DFT results

Calculations on Cs2InAs (Amm2) with DFT-HSE06 yield a unit-cell volume of 357.6 Å³, a number of atoms in the cell of 8 and a volume per atom of 44.69 Å³.
Calculations on AgSn (P4/mmm) with CHGNet 0.3.0 (machine-learned potential) yield a cell volume V of 45.02 Å³ and a number of formula units Z of 1.
Calculations on AlGa<sub>2</sub>BiN<sub>4</sub> (Aem2) with DFT-PBEsol (remark: doubtful: it relaxed to a cell whose proportions differ from the given one's by over 8%) yield a cell volume V (Z = 4) of 417.0 Å³.
With DFT-PBEsol, we obtain for CuFrAs (C2/m) a unit cell volume (12 atoms) of 371.1 Å³ and a volume per atom of 30.92 Å³.
With DFT-r2SCAN, we obtain for body-centered cubic Mo a unit cell volume (2 atoms) of 31.36 Å³.
Calculations on K<sub>3</sub>Au<sub>2</sub>C<sub>2</sub>N<sub>2</sub> (C2/m) with DFT-r2SCAN yield a unit cell volume (18 atoms) of 448.2 Å³.
Calculations on LaLuAl2O6 (Pmn21) with DFT-r2SCAN yield a cell volume of 210.0 Å³ and a number of atoms in the cell of 20.
With B3LYP, we obtain for Ti<sub>15</sub>ZrPb<sub>8</sub>O<sub>48</sub> (Cm) a unit-cell volume of 1786 Å³, a number of atoms in the cell of 144 and a volume per atom of 12.40 Å³.
Calculations on Rh<sub>4</sub>La<sub>4</sub>O<sub>11</sub> (Pm) with DFT-r2SCAN yield a conventional cell volume of 246.4 Å³ and a number of formula units Z of 1.
Calculations on LiRaAgAs2 (F222) with DFT-r2SCAN yield a unit cell volume (Z = 4) of 474.4 Å³ and a volume per atom of 23.72 Å³.
Calculations on Ag<sub>3</sub>SO<sub>4</sub>F (P-43m) with DFT-PBEsol yield a conventional cell volume of 122.3 Å³ and a number of atoms in the cell of 9.
With r2SCAN+rVV10, we obtain for Hf3Te4 (P63/m) a conventional cell volume of 402.5 Å³, a number of atoms in the cell of 14 and a volume per atom of 28.75 Å³.
With DFT (LDA), we obtain for Mo<sub>5</sub>GeB<sub>2</sub> (I4/mcm) a unit cell volume (Z = 4) of 397.8 Å³.
Calculations on MoW<sub>3</sub>S<sub>2</sub>Se<sub>6</sub> (P3m1) with GFN1-xTB (tight binding) yield a unit cell volume of 221.5 Å³ and a number of formula units Z of 1.
With MACE-MPA-0 (machine-learned potential), we obtain for Sc<sub>2</sub>O (Fddd) a volume of the conventional unit cell (24 atoms) of 379.6 Å³.
Calculations on NiSrGe (Pnma) with DFT-r2SCAN yield a unit-cell volume (12 atoms) of 270.2 Å³.